Calculated properties

| formula | space group | method | remark | result |
|---|---|---|---|---|
| triclinic Sr₅MoCr₄O₁₅ | P1 | PBE+U | - | conventional cell volume (Z = 1) 302.5 Å³ |
| cubic Hg₃Te₂I₂ | I2₁3 | HSE06+D3 | - | conventional cell volume (28 atoms) 962.9 Å³ |
| Sb3InSe2S2Te2 | Cm | r2SCAN+D3(BJ) | - | conventional cell volume 548.7 Å³; number of formula units Z 2; volume per atom 27.43 Å³ |
| hexagonal Ta₃AlB₈ | P6/mmm | r2SCAN+rVV10 | - | conventional cell volume (12 atoms) 107.9 Å³ |
| filled skutterudite CaFe₄Sb₁₂ | - | HSEsol | - | conventional cell volume 760.9 Å³; number of atoms in the cell 34; volume per atom 22.38 Å³ |
| cubic ScHf₃N₄ | Pm3̄m | r2SCAN meta-GGA | - | conventional cell volume (8 atoms) 91.96 Å³; volume per atom 11.49 Å³ |
| tetragonal CsRbCd₂Sb₂ | P4mm | optB88-vdW | - | conventional cell volume 220.8 Å³; number of formula units Z 1; volume per atom 36.80 Å³ |
| 2H-aluminium nitride | - | r2SCAN+D4 | - | conventional cell volume (4 atoms) 41.20 Å³ |
| hexagonal manganese monotelluride | P6₃/mmc | SevenNet-0 (machine-learned potential) | doubtful: it relaxed to a cell whose proportions differ from the given one's by over 8% | conventional cell volume 91.56 Å³; number of atoms in the cell 4; volume per atom 22.89 Å³ |
| Y2Pt2O7 | Fd-3m | r2SCAN meta-GGA | - | conventional cell volume 1057 Å³; number of formula units Z 8; volume per atom 12.01 Å³ |
| D022-type trinickel aluminide | - | HSE03 | - | conventional cell volume 88.23 Å³; number of atoms in the cell 8 |
| monoclinic Hf₂Zr₆C₃N₅ | C2 | PET-MAD-S 1.6 (machine-learned potential) | - | conventional cell volume 395.7 Å³; number of formula units Z 2; volume per atom 12.37 Å³ |
| stannite Cu₂HgSnSe₄ | I4̄2m | MACE-MPA-0 (machine-learned potential) | - | conventional cell volume (16 atoms) 408.7 Å³; volume per atom 25.55 Å³ |
| cubic Fr₂LiEuCl₆ | Fm3̄m | r2SCAN+rVV10 | - | conventional cell volume (Z = 4) 1169 Å³ |
| tetragonal NaSrSb | P4/nmm | r2SCAN meta-GGA | - | conventional cell volume (Z = 2) 194.0 Å³; volume per atom 32.34 Å³ |
| cubic CrFe₄Cu | F4̄3m | HSEsol | - | conventional cell volume (Z = 4) 323.8 Å³; volume per atom 13.49 Å³ |